First-principles data

Crystal  Symmetry  System  Method  Remark  Result
tetragonal BePt4S5  P4_2/m  -  Boltzmann equation in r²SCAN  -  Wigner coherence term as a fraction of the total lattice thermal conductivity at 300 K (r2SCAN, Boltzmann transport) 1.00 %; κL anisotropy (max/min) at 300 K from the r²SCAN phonon BTE 1.38; lowest principal lattice thermal conductivity at 300 K from the phonon Boltzmann equation with r2SCAN force constants 16.16 W/(m·K); average phonon linewidth-to-frequency ratio at 300 K from the Boltzmann transport equation with r2SCAN 1.10 %; Tr(κL)/3 (r2SCAN, T = 300 K) 20.2 W/(m·K)
Zr2Pd2Ag2InAl  P-4m2  -  DFT-LDA  -  D(E) averaged from about 0.2 eV below to about 0.2 eV above EF 0.428 states/eV per atom
trigonal Mg5ZnO6  P-3m1  +1.5% biaxial strain parallel to (0001)  HSE  -  computed smallest direct gap 5.227 eV
monoclinic Li3Zn2SbO6  C2/m  electrons as charge carriers  HSE06 with spin–orbit coupling  -  thermopower S with 1e+18 carriers/cm³ at 300 K -382 uV/K; thermopower S with 1e+19 carriers/cm³ at 300 K -194 uV/K; thermopower S with 1e+20 carriers/cm³ at 300 K -59 uV/K
Ta8Au  I4/mmm  (001) surface, 3.4 Å film  r²SCAN  -  E_vac − EF 3.88 eV
monoclinic CaPr2B10O19  C2  -  r²SCAN  -  hole effective mass along a direction 24° from [101] 10 m_e; mh* (∥ b) 12 m_e
Cu2InGaSe4  I-42m  -  MS2  -  computed energy band gap 0.00 eV
tetragonal AgInAlSe4  I-4  -  r²SCAN+rVV10  -  4d-projected electron count per Ag site in the occupied bands 9.7; Ag 4d-band center vs. EF (occupied states) -3.42 eV; 5s-projected electron count per In site in the occupied bands 1.0; In 5s-band center vs. EF (occupied states) -5.77 eV; 5p-projected electron count per In site in the occupied bands 1.6; 3p-projected electron count per Al site in the occupied bands 1.7
C14H19NO  C2  -  r²SCAN+rVV10  -  electric field gradient Vzz at O -13.0 ×10²¹ V/m²; ηQ(O) 0.57; magnitude of CQ(O) 8.07 MHz; highest O NQR frequency 2.29 MHz; electric field gradient Vzz at N -6.63 ×10²¹ V/m²; ηQ(N) 0.37
Pd2In  C2/m  -  r²SCAN  -  worst-axis resistivity scaling figure of merit ρ0 × λ 23.7 ×10⁻¹⁶ Ω m²
monoclinic SrIn2RuO6  P2_1  -  r²SCAN  the magnetic order is undecided  maximum local moment m_max 1.09 μB; magnetisation μ0M 0.19 T; energy of the lowest non-ferromagnetic order relative to the ferromagnetic state 0.0 meV per magnetic atom
tetragonal Zr3TiCu2  P4/mmm  -  r²SCAN  -  worst-axis resistivity scaling figure of merit ρ0 × λ 20.7 ×10⁻¹⁶ Ω m²; degree of transport spin polarisation -9 %